DFT results

Sr4Pd4Si3 in C2/c by r²SCAN => resistivity times mean free path along worst axis 49.8 ×10⁻¹⁶ Ω m²
ZrVAl in #74 by r²SCAN => resistivity times mean free path along worst axis 35.9 ×10⁻¹⁶ Ω m², spin polarisation of current 8 %
Ca$_{2}$Ru$_{2}$GeSi in #99 by r²SCAN => resistivity times mean free path along worst axis 89.8 ×10⁻¹⁶ Ω m²
La2YCoBi in #123 by r²SCAN+rVV10 => resistivity times mean free path along worst axis 28.6 ×10⁻¹⁶ Ω m²
TaMoCo in #46 by r²SCAN => resistivity times mean free path along worst axis 12.2 ×10⁻¹⁶ Ω m²
Y$_{4}$MgRu$_{2}$Ag in #166 by r²SCAN => resistivity times mean free path along worst axis 15.0 ×10⁻¹⁶ Ω m²
La$_{2}$ScZrAs$_{4}$ in #10 by r²SCAN => resistivity times mean free path along worst axis 27.9 ×10⁻¹⁶ Ω m²
Y$_{2}$CuSi$_{3}$ in #69 by r²SCAN => resistivity times mean free path along worst axis 29.8 ×10⁻¹⁶ Ω m²